Within r²SCAN, Mn5Ni5H in C2/m is found to have a magnetic moment of 23.48 μB/formula unit.
Li3VSiO4(CO3) in P21/m was studied in r2SCAN+U, where its magnetic moment equals 0.00 μB/formula unit.
CoAl in P6/mmm, no. 191 was studied in optB86b-vdW (remark: another spin order may be lower), where its magnetic moment equals 0.52 μB/formula unit.
Sr$_{4}$Ag$_{2}$O$_{5}$ in C2/m, no. 12 was studied in HSE06, where its magnetic moment equals 0.00 μB/formula unit.
Within r²SCAN, Lu2CrO6 in Ccce is found to have a magnetic moment of 0.00 μB/formula unit.
Within PBE, CaMn$_{6}$P$_{4}$ in P-6m2, no. 187 is found to have a magnetic moment of 0.00 μB/formula unit.
KPo$_{4}$Te$_{3}$ in Pm-3m, no. 221 was studied in PBEsol, where its magnetic moment equals 0.00 μB/formula unit.
MnAg2 in C2/m was studied in mBEEF, where its magnetic moment equals 0.00 μB/formula unit.
Within HSE06, TaSbO$_{4}$ in Cc, no. 9 is found to have a magnetic moment of 0.00 μB/formula unit.
Co$_{2}$Ni$_{2}$PtSi$_{3}$ in Pm, no. 6 was studied in revPBE (remark: another spin order may be lower), where its magnetic moment equals 1.31 μB/formula unit.
Cs4Zn3As2S2 in Pccm was studied in HSE06+D3, where its magnetic moment equals 0.00 μB/formula unit.
AuTl$_{2}$ in I4/mcm, no. 140 was studied in r²SCAN, where its magnetic moment equals 0.00 μB/formula unit.
V$_{2}$RhPt$_{3}$ in Pmm2, no. 25 was studied in r²SCAN, where its magnetic moment equals 0.00 μB/formula unit.
Cu$_{16}$InB$_{15}$Se$_{32}$ in I-4, no. 82 was studied in r2SCANh, where its magnetic moment equals 0.00 μB/formula unit.
Sn$_{4}$TeS$_{3}$ in Pm, no. 6 was studied in r2SCAN+rVV10, where its magnetic moment equals 0.00 μB/formula unit.
Within vdW-DF-cx, Co2NiAg in P21/m (remark: another spin order may be lower) is found to have a magnetic moment of 3.81 μB/formula unit.
Zn$_{5}$Re$_{2}$N$_{8}$ in I-4m2, no. 119 was studied in r²SCAN, where its magnetic moment equals 0.00 μB/formula unit.
Within LAK, FePb$_{2}$TaO$_{6}$ in Fm-3m, no. 225 (remark: not the ground state) is found to have a magnetic moment of 5.0 μB/formula unit.
Within r²SCAN, YAl(BO3)2 in R-3 is found to have a magnetic moment of 0.00 μB/formula unit.
Cs$_{4}$KBr$_{5}$ in P4/mmm, no. 123 was studied in r2SCAN+rVV10, where its magnetic moment equals 0.00 μB/formula unit.
Hf$_{2}$VO$_{6}$ in P4$_{2}$/mnm, no. 136 was studied in r2SCAN+U (remark: the magnetic order is undecided), where its magnetic moment equals 1.00 μB/formula unit.
Li2MnO2F in Cc was studied in r²SCAN (remark: another spin order may be lower), where its magnetic moment equals 4.00 μB/formula unit.
orthorhombic SrCrMn2F8 in Cmmm, #65 was studied in AM05 (remark: not the ground state), where its magnetic moment equals 14.00 μB/formula unit.
CrTiTaO$_{6}$ in P4$_{2}$nm, no. 102 was studied in r2SCAN+U, where its magnetic moment equals 0.00 μB/formula unit.
Cd2ZnTeSe2 in P3m1 was studied in r²SCAN, where its magnetic moment equals 0.00 μB/formula unit.
NaNi$_{3}$C in P6/mmm, no. 191 was studied in PBE, where its magnetic moment equals 0.00 μB/formula unit.
Y$_{3}$Ag$_{3}$Sn$_{2}$Se$_{8}$ in R-3m, no. 166 was studied in r2SCAN+rVV10, where its magnetic moment equals 0.00 μB/formula unit.
Within PBE+U, NaFeW$_{2}$O$_{8}$ in P2/c, no. 13 is found to have a magnetic moment of 0.00 μB/formula unit.
Within r2SCAN+SOC, CaMn$_{2}$P$_{2}$ in P-3m1, no. 164 (remark: other calculations of this phase find no net moment) is found to have a magnetic moment of 6.12 μB/formula unit.
Within r2SCAN+rVV10, HoFeI in R-3m, no. 166 (remark: 4f moments left out; the magnetic order is undecided) is found to have a magnetic moment of 1.17 μB/formula unit.
Within HSE06, GeCr$_{2}$SiSe$_{6}$ in R3, no. 146 (remark: another spin order may be lower) is found to have a magnetic moment of 6.0 μB/formula unit.
Within r²SCAN, Li$_{8}$VO$_{6}$ in R-3, no. 148 is found to have a magnetic moment of 1.00 μB/formula unit.